Computed values

In experiments on ZnTe (F-43m) at ambient pressure, the linear thermal expansion coefficient is 8.2 10⁻⁶/K (300 K) and the linear thermal expansion coefficient is 8.3 10⁻⁶/K. In experiments on ZnTe (sphalerite, F-43m) at ambient pressure, the linear thermal expansion coefficient is 8.19 10⁻⁶/K (300 K) and the heat capacity is 51 J/(mol K) (298 K). In experiments on ZnTe (zincblende, F-43m) at ambient pressure, the Grüneisen parameter is 0.07 (low-temperature limit, from thermal expansion). Within DFT (PBEsol), hexagonal ZnTe (space group P6$_3$mc, #186) (at a pressure of 1.5 GPa) is found to have a softest optical mode frequency at q = 0 (negative if unstable) of 36.88 cm^-1, an orientation-averaged linear thermal expansion coefficient α$_L$(300 K) of 6.148 10⁻⁶/K, a linear thermal expansion coefficient perpendicular to the c axis at room temperature of 6.011 10⁻⁶/K, a CTE ∥ c at room temperature of 6.420 10⁻⁶/K, a macroscopic Grüneisen parameter at room temperature of 0.720 and a C$_p$ at room temperature of 48.10 J/(mol K).
Within a learned potential, harmonic, on a structure that the potential relaxed and DFT didn't, Y$_3$LaI$_2$Cl$_2$O$_{12}$ (space group P2$_1$2$_1$2, #18) (element: I) is found to have an edge ratio ν$_{high}$/ν$_{low}$ of the lowest-lying vibrational band gap predicted by an ML potential (1 for a gapless spectrum) of 1.09, a zero-point vibrational energy (ZPVE) from a machine-learning interatomic potential of 66.7 meV per atom, a S$_{vib}$ (298 K, MLIP) of 408 J/(mol K), a centroid of the I partial VDOS from a machine-learned force field (MLFF) of 294 cm^-1 and a 1D u$_{rms}$ (I, 298 K, ML potential) of 0.060 angstrom.
RuZrSb (space group F-43m, #216) was studied in PET-OMAD-S (machine-learned potential), where its softest optical mode frequency at q = 0 (negative if unstable) equals 155.8 cm^-1, its orientation-averaged linear thermal expansion coefficient α$_L$(300 K) equals 8.122 10⁻⁶/K, its macroscopic Grüneisen parameter at room temperature equals 1.640, its C$_p$ at room temperature equals 72.90 J/(mol K) and its absolute entropy at 298.15 K equals 113.52 J/(mol K).
Within PET-OMAD-S (machine-learned potential), YNaS$_2$ (space group R-3m, #166) (at a pressure of 2 GPa) is found to have a softest optical mode frequency at q = 0 (negative if unstable) of 138.7 cm^-1, an orientation-averaged linear thermal expansion coefficient α$_L$(300 K) of 6.612 10⁻⁶/K, a macroscopic Grüneisen parameter at room temperature of 0.618, a C$_p$ at room temperature of 92.68 J/(mol K) and an absolute entropy at 298.15 K of 118.36 J/(mol K).
Within PBEsol, harmonic, TiGe (space group Cmcm, #63) (element: Ge) is found to have a ratio of upper to lower edge frequency of the lowest phonon band gap (PBEsol, 1 if no gap) of 1, a phonon zero-point energy (ZPE) with the PBEsol functional of 39.3 meV per atom, a vibrational entropy at 298 K (PBEsol) of 54.6 J/(mol K), a PBEsol germanium phonon band center of 192 cm^-1, a germanium mean force constant ⟨F⟩ calculated with PBEsol of 179 N/m and a PBEsol rms displacement of Ge along one axis at 0 K of 0.0378 angstrom.
Au$_4$Sc (space group I4/m, #87) (element: Au) was studied in PBEsol, harmonic, at constant volume, where its isochoric heat capacity at T = 298 K from harmonic lattice dynamics (DFT-PBEsol) equals 120.5 J/(mol K).
Within a learned potential, harmonic, on a structure that the potential relaxed and DFT didn't, Pb$_3$GeS$_4$ (space group P2$_1$3, #198) is found to have an edge ratio ν$_{high}$/ν$_{low}$ of the lowest-lying vibrational band gap predicted by an ML potential (1 for a gapless spectrum) of 1.16, a zero-point vibrational energy (ZPVE) from a machine-learning interatomic potential of 26.9 meV per atom and a S$_{vib}$ (298 K, MLIP) of 324.0 J/(mol K).
Within PET-OMAD-S (machine-learned potential), PdIr (space group P4/mmm, #123) is found to have an orientation-averaged linear thermal expansion coefficient α$_L$(300 K) of 10.31 10⁻⁶/K, a macroscopic Grüneisen parameter at room temperature of 3.070, a C$_p$ at room temperature of 48.94 J/(mol K) and an absolute entropy at 298.15 K of 69.70 J/(mol K).